{"formula": "copper tantalum telluride (Cu3TaTe4)", "sg": "P-43m", "case": "iron incorporated on the tantalum sublattice (FeTa)", "xc": "HSE06", "transition level above valence band (+1/0) [eV]": 0.02, "transition level below conduction band (+1/0) [eV]": 1.70, "transition level above valence band (0/-1) [eV]": 0.48, "transition level below conduction band (0/-1) [eV]": 1.24, "transition level above valence band (-1/-2) [eV]": 1.00, "transition level below conduction band (-1/-2) [eV]": 0.72}